DFT results

palladium telluride (Pd7Te3) (space group C2/m) by r²SCAN => average Bader volume per Pd atom 16.8 Å3, average Bader volume per Te atom 20.6 Å3